## triclinic scandium thiophosphate(001) (space group P1̄, No. 2), outermost layer S, subsurface S and S
r²SCAN+rVV10 results
outer atoms move out from slab middle (S): 0.01 Å

## hexagonal Ho₃CuSiS₇(112̄0) (space group P6₃, No. 173), outermost layer Ho (out of HoS), subsurface Ho, S (out of HoS) and S
r2SCAN results
outer atoms move out from slab middle (Ho): -0.62 Å